Simulation summary

PtAuO4 (space group R-3m); r²SCAN; volume of the unit cell (hexagonal axes, 54 atoms): 695.0 Å³
ordered Mg1.5Zn0.25Cd0.25CoSi (space group Cm, #8); GGA-PBEsol; cell volume: 481.9 Å³; number of atoms in the cell: 32
TiTcCoSn (space group F-43m, #216); r²SCAN; unit-cell volume (Z = 4): 235.5 Å³; volume per atom: 14.72 Å³
Ir2Pt2Ni3Al7 (space group P4/mmm, #123); r²SCAN+rVV10; volume of the conventional unit cell (Z = 1): 181.1 Å³; volume per atom: 12.93 Å³